According to r2SCAN, BaCa2FeO5 (Immm, #71) has a mean atomic volume of 13 Å3/atom.